Ga2SiSe in I-42d, Si vacancy, in the growth that favours it most by r2SCAN with HSE06 band edges (remark: further charges may be stable) → defect formation energy at the valence band maximum (q = +2) 1.52 eV, defect formation energy at the valence band maximum (q = +1) 1.92 eV, defect formation energy at the valence band maximum (q = 0) 2.35 eV, defect formation energy at the valence band maximum (q = -1) 2.79 eV, defect formation energy at the valence band maximum (q = -2) 3.52 eV
CuMnCr4S8 in F-43m by DFT (r2SCAN) → reflectivity (450 nm) 34 %, reflectivity (550 nm) 33 %, reflectivity (633 nm) 33 %, reflectivity (650 nm) 33 %
SrS2(100) covered by Tm2O2S(0001) by r2SCAN+rVV10 → work of separation per unit area 0.62 J m⁻², shortest interatomic distance across the interface 2.50 Å, interfacial dipole energy -0.34 eV
strontium metavanadate (SrV2O6) in C222, holes by r2SCAN + spin-orbit coupling (remark: The holes are so heavy that they may hop rather than move in bands, which the calculation assumes) → thermoelectric power at room temperature and a carrier density of 1e+18 cm⁻³ 699 μV/K, thermoelectric power at room temperature and a carrier density of 1e+19 cm⁻³ 501 μV/K, thermoelectric power at room temperature and a carrier density of 1e+20 cm⁻³ 307 μV/K, thermoelectric power at room temperature and a carrier density of 1e+21 cm⁻³ 135 μV/K
B8P6SbAs in Amm2, -2.4% [001] uniaxial strain by DFT (PBEsol) → electron effective mass m* 0.29 mₑ
YCoRuB2 in I-4m2 by DFT (r2SCAN) → Re(ε) at 633 nm 2.6, Im(ε) at 633 nm 14
Mo4CrAlN2 in P-6m2 by MACE-MPA-0 (machine-learned potential) (remark: doubtful: it relaxed to a cell whose proportions differ from the given one's by over 8%) → lowest ω_opt(Γ) (< 0 if imaginary) -93.78 cm^-1
RhPt3Bi4 in P2/m by DFT (r2SCAN) → elastic constant C44 26.4 GPa, elastic constant C55 34.8 GPa, elastic constant C66 36.0 GPa, elastic constant C15 0.0 GPa, elastic constant C25 0.2 GPa, elastic constant C35 0.4 GPa
Ba2NiPtO6 in P3m1 by mBEEF → electron effective mass m* 2.47 mₑ
MgNi2Zn2 in P4/mbm by DFT (r2SCAN) → average volume per atom 13.2 Å3/atom
Ba5Co5O13F in Cc by r2SCAN+U → electric field gradient V_zz at F 0.68 ×10²¹ V/m², asymmetry parameter η of the F EFG tensor 0.28
Tl3Np2PuSe6 in C2/m by r2SCAN+rVV10 → maximum local spin magnetic moment μ_spin within a sphere 4.88 μB
Ti3Pd in Pm-3n by MACE-MPA-0 (machine-learned potential) → lowest ω_opt(Γ) (< 0 if imaginary) 112.3 cm^-1
Mg4VO5 in C2/m, temperature: 300 by Boltzmann equation in PET-OMat, on a structure that the potential relaxed and DFT didn't (remark: without scattering by spins) → average lattice thermal conductivity at room temperature from the Boltzmann transport equation with a machine-learned potential 20.34 W/m-K, lattice thermal conductivity (LTC) along the highest-LTC direction, MLFF-based BTE, 300 K 25.17 W/m-K, MLIP-BTE phonon thermal conductivity at room temperature, minimised over all directions 15.55 W/m-K, lattice thermal conductivity anisotropy ratio κ_max/κ_min at room temperature (BTE, machine-learned potential) 1.62, average isotopically pure lattice thermal conductivity at room temperature (BTE, machine-learning potential) 21.25 W/m-K, 300 K lattice thermal conductivity (LTC) along a from the Peierls–Boltzmann equation using a machine-learned potential 19.88 W/m-K
La12AlGe5 in Immm by DFT (r2SCAN) → heat of formation -0.61 eV per atom
Sr8Al7 in P213 by DFT (r2SCAN) → Sr 4d partial density of states at the Fermi level per eV per Sr atom 0.18, Al 3p partial density of states at the Fermi level per eV per Al atom 0.13
strontium yttrium oxide (SrY2O4) in Pnma, Sr(3d5/2) photoemission peak by hybrid DFT (HSE06) → VBM-referenced binding energy (BE) 129.61 eV
silicon (Si) in C2/m, under 0.5 GPa by DFT (PBEsol) → lowest ω_opt(Γ) (< 0 if imaginary) 67.95 cm^-1, lattice thermal conductivity at room temperature, averaged over x, y and z 46.93 W/m-K, lattice thermal conductivity (κ_xx + κ_yy + κ_zz)/3 at room temperature with one isotope per element 48.34 W/m-K [measured: Si (Fd-3m): thermal conductivity 1.45 W/(cm K) (n-type)]
I41/amd ThCl4(100) on Pbam Bi2Al4O9(001) by r2SCAN+rVV10 → work of separation per unit area 0.642 J m⁻², shortest interatomic distance across the interface 2.37 Å, interfacial dipole energy 2.30 eV
AsPS4 in P-1 by r2SCAN+rVV10 → electron occupation of the 4s subshell per arsenic atom 1.9, VBM-referenced center of mass of the occupied As 4s partial DOS -9.73 eV, electron occupation of the 4p subshell per arsenic atom 2.6, electron occupation of the 3p subshell per phosphorus atom 2.8, electron occupation of the 3p subshell per sulfur atom 4.4, VBM-referenced center of mass of the occupied S 3p partial DOS -2.53 eV
Ba3Bi2 in P-3m1 by r2SCAN+rVV10 → heat of formation -1.16 eV per atom
La3SiSb in Cmmm by r2SCAN+rVV10 → elastic constant C11 120 GPa, elastic constant C12 33.1 GPa, elastic constant C13 39.1 GPa, elastic constant C22 101 GPa, elastic constant C23 30.7 GPa, elastic constant C33 92.2 GPa
V2W2Cr in C2/m by DFT (r2SCAN) → electron occupation of the 3d subshell per vanadium atom 3.9, vanadium 3d band centre (filled states only, Fermi level at zero) -1.65 eV, electron occupation of the 5d subshell per tungsten atom 5.0, tungsten 5d band centre (filled states only, Fermi level at zero) -2.51 eV, electron occupation of the 3d subshell per chromium atom 5.2, chromium 3d band centre (filled states only, Fermi level at zero) -1.72 eV
Rh2In2Sn in P-3m1, under biaxial strain of -3% in the (0001) plane by PBEsol+DMFT → highest long-lived on-site d-electron moment in the paramagnetic (PM) phase 0.024 μB, largest instantaneous d-shell moment m_inst 1.121 μB, quasiparticle mass renormalization 1.068